AgFeBr<sub>5</sub> (C2/c, No. 15) / r2SCAN+U+rVV10 / magnetic moment 0.00 μB/formula unit
Ta3WSiTe4 (C2/m) / r2SCAN+rVV10 / magnetic moment 0.00 μB/formula unit
Ru<sub>2</sub>CoNi (P-6m2, No. 187) / DFT-r2SCAN (remark: another spin order may be lower) / magnetic moment 0.93 μB/formula unit
lithium ozonide (P4<sub>2</sub>/ncm, No. 138) / DFT-r2SCAN (remark: the magnetic order is undecided) / magnetic moment 0.00 μB/formula unit